Computed values

compound; space group; theory; magnetic moment [μB per atom]
SrVO3F; Pm; r2SCAN; 0.00